AuBr₃ in R3̄m was studied in PET-OMAD-S (machine-learned potential), where its lowest q = 0 optical phonon frequency ν_opt (minus sign if imaginary) equals -44.52 cm⁻¹.
RuRhSn4 in I4/mcm was studied in r2SCAN meta-GGA, where its Fermi-level density of states equals 0.43 per eV per atom.
NaBi₂IrO₆ in P2₁/c was studied in r2SCAN meta-GGA, where its effective mass of electrons equals 2.20 m_e.
TaVGe in Pnma was studied in r2SCAN meta-GGA, where its closest V–Ge contact distance equals 2.47 angstrom and its closest Ta–Ge contact distance equals 2.64 angstrom.
Within mBEEF, the neutral V_Nb defect (3-fold site) in NbN in P6̄2m (36-atom simulation cell) is found to have a DOS within ~0.4 eV of E_F of 0.222 states/eV per atom.
Within r2SCAN+rVV10 shifted to the HSE06 gap, CsHg2VBr8 in P-1 is found to have an index of refraction at 27° to the b-axis for a wavelength of 589 nm of 1.95, a RI at 589 nm (vibration direction 34° from a) of 2.01 and a refractive index n for 589 nm light polarised at 54° to the c axis of 2.14.
Within SevenNet-0 (machine-learned potential), HfIn₂Al in I4̄m2 is found to have a lowest q = 0 optical phonon frequency ν_opt (minus sign if imaginary) of 60.57 cm⁻¹.
BaZn(SeO4)2 in R-3 was studied in r2SCAN meta-GGA, where its 5p-projected electron count per Ba site in the occupied bands equals 6.0, its occupied Ba 5p band center relative to the valence band maximum equals -10.25 eV, its 3d-projected electron count per Zn site in the occupied bands equals 9.9, its occupied Zn 3d band center relative to the valence band maximum equals -3.45 eV, its 4p-projected electron count per Se site in the occupied bands equals 1.4 and its occupied Se 4p band center relative to the valence band maximum equals -5.23 eV.